Compound, Symmetry, Method, Density of states at the Fermi energy [per eV per atom]
orthorhombic La4PSe3, "Cmmm, orthorhombic", r²SCAN+rVV10, 0.47
Y11Zn4Al9, Cmmm, r²SCAN, 0.50
orthorhombic Hf5Ga, "Cmmm, orthorhombic", r²SCAN, 0.98
tetragonal MnPd3Au12, "P4/mmm, tetragonal", r²SCAN, 0.35
orthorhombic yttrium nickelate (YNiO3), "Pnma, orthorhombic", r²SCAN+U, 0.12
orthorhombic La3Mg3Ga8, "Immm, orthorhombic", r²SCAN, 0.38
triclinic CuRu2(P2O7)2, "P-1, triclinic", r²SCAN, 0.18
rhombohedral YScAu4Zn2, "R-3m, rhombohedral", r²SCAN, 0.44